Calculated properties

Formula & Space group & System & Theory & Result \\
\hline
CdZnSn2As4 & I-4 & electrons & HSE06+SOC & Seebeck coefficient (1e+18 cm⁻³ doping, 600 K) -188 uV/K; Seebeck coefficient (1e+19 cm⁻³ doping, 600 K) -73 uV/K \\
AgZnSn & C2/m & - & r2SCAN & unscreened Drude plasma frequency ħω_p 7.08 eV; lowest bare plasma energy over all polarisations 5.87 eV; lowest volume plasmon energy E$_p$ 11.31 eV; −ε′/ε″ (633 nm) 0.75; solar absorptivity of the opaque material 24 %; visible light transmittance of a 10 nm film 15 % \\
C$_{11}$H$_{23}$N$_3$OS$_2$ & P$\bar{1}$ & - & r2SCAN+SOC & valence-band spin splitting 0.00 meV; valence-band spin-splitting strength α$_v$ 0.00 eV Å; energy separation of the spin-split conduction bands 0.00 meV; spin-splitting parameter α of the conduction band 0.00 eV Å \\
DyRhIn5 & P4/mmm & - & r2SCAN & stiffness matrix element C$_{11}$ 141 GPa; stiffness matrix element C$_{12}$ 41.8 GPa; stiffness matrix element C$_{13}$ 55.4 GPa; stiffness matrix element C$_{33}$ 136 GPa; stiffness matrix element C$_{44}$ 37.8 GPa; stiffness matrix element C$_{66}$ 34.1 GPa \\
Cu$_6$CaSi$_2$ & P4/mmm & - & r2SCAN & elastic shear modulus 54.6 GPa; Young modulus 142 GPa; Poisson coefficient 0.30; theoretical density 6.27 g/cc; bulk modulus (K) 117 GPa; universal anisotropy index A^U 1.7 \\
half-Heusler IrTiAs & - & holes in the valence band & HSE06+SOC & (S²σ/τ)_max at T = 300 K 8.6 ×10¹⁰ W/(m K² s); (S²σ/τ)_max at T = 600 K 35 ×10¹⁰ W/(m K² s); (S²σ/τ)_max at T = 900 K 73 ×10¹⁰ W/(m K² s) \\
ZrTiN (Zr content 73.3%) & Fm$\bar{3}$m & disordered solid solution & r2SCAN & mixing energy 44.7 meV per atom; Ω (regular solution model) 0.457 eV per shared site; theoretical density 6.80 g/cc; relative volume deviation from Vegard's law 0.9 % \\
NbTaHfC$_3$ & P$\bar{3}$m1 & - & PET-OMat-S (machine-learned potential) & elastic constant C$_{44}$ 206.3 GPa; Poisson's ratio from the Hill-averaged bulk and shear moduli 0.232; polycrystalline longitudinal sound velocity 6.667 km s⁻¹; polycrystalline transverse sound velocity 3.938 km s⁻¹; Debye temperature from elastic constants 572.4 K \\
In$_5$Ru$_4$Fe & P4/mmm & at 7.5 GPa & r2SCAN & density of states within about 0.2 eV of the Fermi energy 0.851 states/eV per atom; spin polarization P close to the Fermi level -25.16 %; maximum site-projected spin moment 2.428 μB \\
AlPt$_3$Ni & Cmcm & - & r2SCAN+SOC & μ₀M_spin 0.20 T \\
Ga$_3$Ru$_2$La$_2$ & P$\bar{1}$ & - & r2SCAN & R(450 nm) 51 %; R(550 nm) 53 %; R(633 nm) 55 %; R(650 nm) 55 % \\
AlCa$_2$GeP & P2$_1$/m & - & r2SCAN & vibrational Helmholtz energy A$_{vib}$ at 50 K 36 meV per atom; vibrational Helmholtz energy A$_{vib}$ at 100 K 32 meV per atom; vibrational Helmholtz energy A$_{vib}$ at 200 K 16 meV per atom; vibrational Helmholtz energy A$_{vib}$ at 298 K -11 meV per atom; vibrational Helmholtz energy A$_{vib}$ at 600 K -136 meV per atom; vibrational Helmholtz energy A$_{vib}$ at 1000 K -360 meV per atom \\
Pd$_4$MgY & F$\bar{4}$3m & - & r2SCAN & dip position in the reflection spectrum 610 nm; reflectance R(λ$_{dip}$) 58 % \\
Bi$_2$Ca$_2$Sr$_2$S & I4/mmm & - & r2SCAN+rVV10 and r2SCAN & Fröhlich polaron constant α of conduction electrons 1.05; polaron binding energy for electrons 18 meV; electron polaron effective mass 0.33 mₑ; valence-band Fröhlich constant 1.56; polaron binding energy E$_p$ (holes) 26 meV; effective mass of the hole polaron 0.62 mₑ \\
MnSeS & C2/m & - & r2SCAN+rVV10 & μ_Se -0.13 μB; μ_S -0.10 μB \\
Ni$_{21}$Sb$_2$P$_6$ & Fm$\bar{3}$m & - & r2SCAN & occupation n_3p per P atom 3.8; normalized first moment of the occupied P 3p projected density of states about E$_F$ -6.23 eV \\
AcHI$_2$ & R3m & - & r2SCAN+rVV10 & distance to the convex hull 0.0 meV per atom; atomization energy per atom 3.80 eV per atom; theoretical density 6.13 g/cc; DFT+SOC formation energy -1.519 eV per atom \\
pyrochlore Lu2V2O7 & Fd-3m & - & classical Monte Carlo in a field (on HSE06's couplings and r2SCAN+U's moments) & peak volumetric MCE entropy change (ΔB = 5 T) 35.7 mJ/(cm³ K); maximum magnetocaloric entropy change per unit mass at 5 T 4.6 J/(kg K) \\
Ga$_4$Rh$_3$Fe & P4/mmm & - & r2SCAN & iron electric field gradient (V$_{zz}$) 2.14 ×10²¹ V/m²; EFG asymmetry parameter η at the Fe site 0.39 \\
GeIrSe & Pca2$_1$ & - & self-consistent phonons (a learned potential corrected by r2SCAN+rVV10, on DFT's structure as the potential relaxed it when warm) & equilibrium volume at 300 K (SCPH, r2SCAN-corrected MLIP) 18.02 A^3/atom; lattice anharmonicity σ at 300 K calculated by SCPH with an r2SCAN+rVV10-corrected machine-learning force field 0.30 \\
SnCr & P2$_1$2$_1$2$_1$ & - & r2SCAN & calculated band gap E$_g$ 0.0 eV \\
Mn3Pd7 & C2/m & (110) surface & r2SCAN+rVV10 & E$_{vac}$ − E$_F$ 4.7 eV \\
scheelite-type WCaO$_4$ & - & W(4f) photoemission peak, reference: tungsten, in space group 229 & r2SCAN & core-level binding energy referenced to the VBM 32.61 eV; core-level binding energy shift 1.21 eV; initial-state BE shift -0.78 eV; final-state contribution to the CLS 1.99 eV \\
Au$_2$RuZr & P4/mmm & - & PBEsol & density of states within about 0.2 eV of the Fermi energy 0.175 states/eV per atom; average band velocity magnitude at E$_F$ 3.922 10⁵ m/s; G$_{Hill}$ 81.85 GPa; aggregate Young's modulus Y (VRH) 216.5 GPa; elastic constant C$_{11}$ 287.1 GPa; elastic constant C$_{12}$ 165.3 GPa \\
HgBiTeI & P3m1 & - & r2SCAN+rVV10 & in-plane (ab) hole effective mass 1.3 mₑ; hole mass parallel to the c-axis 0.45 mₑ \\
Co$_7$Fe$_9$ & Pm$\bar{3}$m & - & r2SCAN & volume-normalized absorption cross section of a small nanosphere in water (400–700 nm) 13 μm²/μm³; volume-normalized absorption cross section of a small nanosphere in water (700–1350 nm) 5.9 μm²/μm³ \\
Cs$_2$H$_6$TeO$_6$Cl$_2$ & P2$_1$/c & - & r2SCAN shifted to the HSE06 gap & principal index of refraction at λ = 589 nm with vibration direction 49° from c 1.64; real part of the refractive index for E ∥ b at 589 nm 1.65; real part of the refractive index at 589 nm with the electric field 31° off the a axis 1.65 \\
AuSbBr$_4$ & C2/c & 121Sb Mössbauer resonance & r2SCAN+rVV10 & Sb Mössbauer isomer shift with respect to InSb -9.68 mm/s; Sb quadrupole coupling constant -1.11 mm/s; antimony electric field gradient (V$_{zz}$) 2.52 ×10²¹ V/m²; EFG asymmetry parameter η at the Sb site 0.11 \\
Os$_2$Mn & P2/m & - & r2SCAN & theoretical density 17.62 g/cc; E$_{compound}$ − E$_{competing}$ phases 44 meV per atom; atomization energy per atom 6.52 eV per atom; DOS at E$_F$ 0.62 per eV per atom \\
Co$_2$BiYSe$_5$ & P2$_1$/m & - & r2SCAN+rVV10 & average volume per atom 26 A^3/atom \\
Zn$_7$Pt$_4$La$_3$ & C2/m & - & r2SCAN & Fermi-level density of states g(E$_F$) in the presence of SOC 0.50 per eV per atom; cohesive energy with SOC 3.79 eV per atom \\
V$_2$O & P$\bar{3}$m1 & - & PET-MAD-S 1.6 (machine-learned potential) & average volume per atom 10 A^3/atom \\